Calculations on Cr2Rh5 [C2/c] with r²SCAN yield a computed energy band gap of 0.0 eV. Calculations on B1 cadmium selenide with OFR2 yield a computed energy band gap of 0.0 eV. Experiment gives CdSe (wurtzite, P63mc) a band gap of 1.75 eV (300 K). With vdW-DF2, we obtain for Y₆ZnGeN₈ [P-42m] a computed energy band gap of 0.4 eV. With HSE, we obtain for ordered Mg₀.₇₅Zn₀.₂₅O(100) surface [P4/nmm] (7.5 Å film) a computed energy band gap of 2.5 eV. Calculations on lanthanum oxyselenide (La₂O₂Se) [P-3m1] with HSE yield a computed energy band gap of 3.4 eV. With PBE0, we obtain for Cs₂BaCl₄ [I4/mmm] a computed energy band gap of 6.6 eV. With PBE0, we obtain for B1 lutetium mononitride a computed energy band gap of 1.5 eV. As measured, it has a band gap of 1.55 eV (rock-salt). With r2SCAN+D4, we obtain for ZnMg3SeS3 [Pmm2] a computed energy band gap of 3.2 eV. Calculations on zinc telluride (ZnTe) [R-3m] with r2SCAN+rVV10 yield a computed energy band gap of 1.2 eV. Experimentally, ZnTe (cubic, F-43m) has a band gap of 2.26 eV (300 K). Calculations on the (110) surface of Ti5TaIn4 [P4/mmm] (8.3 Å film) with HSE yield a computed energy band gap of 0.0 eV. Calculations on 3c-Fe₇Se₈ with HSE yield a computed energy band gap of 1.1 eV. Calculations on C₂₀H₂₀Cl₂N₂O₄ [P-1] with HSE yield a computed energy band gap of 2.6 eV. Calculations on BaSrBi [P4/nmm] with HSE yield a computed energy band gap of 0.1 eV. Calculations on PbGeSeO₆ [P312] (on the lattice of PbGeTeO6) with TASK yield a computed energy band gap of 2.3 eV. With HISS, we obtain for Y₂ZnGa [P4/mmm] a computed energy band gap of 0.0 eV. Calculations on CsRb₂Cl₃ [P-3m1] with HSE yield a computed energy band gap of 6.3 eV.